Formula & Symmetry & Theory & Result \\
\hline
Al4RhLaGe2 & P4/mmm, #123 & r2SCAN meta-GGA & field gradient Vzz (La) 4.69 ×10²¹ V/m²; field gradient's asymmetry (La) 0.00; quadrupole coupling size (La) 23.4 MHz; highest NQR line (La) 5.00 MHz; field gradient Vzz (Rh) 2.47 ×10²¹ V/m²; field gradient's asymmetry (Rh) 0.00 \\
In2Ir3Ti2 & R-3m, #166 & r2SCAN meta-GGA & field gradient Vzz (Ti) 4.88 ×10²¹ V/m²; field gradient's asymmetry (Ti) 0.00; quadrupole coupling size (Ti) 29.1 MHz; highest NQR line (Ti) 6.24 MHz; field gradient Vzz (In) -6.39 ×10²¹ V/m²; field gradient's asymmetry (In) 0.00 \\
VCu3Se2S2 & Cmm2, #35 & r2SCAN meta-GGA & field gradient Vzz (V) 0.73 ×10²¹ V/m²; field gradient's asymmetry (V) 0.82; quadrupole coupling size (V) 0.914 MHz; highest NQR line (V) 0.182 MHz; field gradient Vzz (Se) -2.63 ×10²¹ V/m²; field gradient's asymmetry (Se) 0.17 \\
AlAu4Y2Ca & R-3m, #166 & r2SCAN meta-GGA & field gradient Vzz (Ca) -1.83 ×10²¹ V/m²; field gradient's asymmetry (Ca) 0.00; quadrupole coupling size (Ca) 1.81 MHz; highest NQR line (Ca) 0.387 MHz; field gradient Vzz (Y) 4.71 ×10²¹ V/m²; field gradient's asymmetry (Y) 0.00 \\
CaFe2Al2B & P4/mmm & r2SCAN meta-GGA & field gradient Vzz (Ca) -1.62 ×10²¹ V/m²; field gradient's asymmetry (Ca) 0.17; quadrupole coupling size (Ca) 1.59 MHz; highest NQR line (Ca) 0.341 MHz; field gradient Vzz (Fe) -5.03 ×10²¹ V/m²; field gradient's asymmetry (Fe) 0.76 \\
Ba2Ag2TeSe2 & C2/m & r²SCAN+rVV10 & field gradient Vzz (Ag) 12.4 ×10²¹ V/m²; field gradient's asymmetry (Ag) 0.49; field gradient Vzz (Ba) -3.81 ×10²¹ V/m²; field gradient's asymmetry (Ba) 0.28; quadrupole coupling size (Ba) 21.8 MHz; highest NQR line (Ba) 11.0 MHz \\
Sn2InNi8 & Immm, #71 & r2SCAN meta-GGA & field gradient Vzz (In) -3.64 ×10²¹ V/m²; field gradient's asymmetry (In) 0.42; quadrupole coupling size (In) 67.9 MHz; highest NQR line (In) 11.2 MHz; field gradient Vzz (Sn) -8.87 ×10²¹ V/m²; field gradient's asymmetry (Sn) 0.18 \\
TaNa2Cl6 & P21/c, #14 & r²SCAN+rVV10 & field gradient Vzz (Na) 0.47 ×10²¹ V/m²; field gradient's asymmetry (Na) 0.38; quadrupole coupling size (Na) 1.19 MHz; highest NQR line (Na) 0.610 MHz; field gradient Vzz (Ta) 22.9 ×10²¹ V/m²; field gradient's asymmetry (Ta) 0.35 \\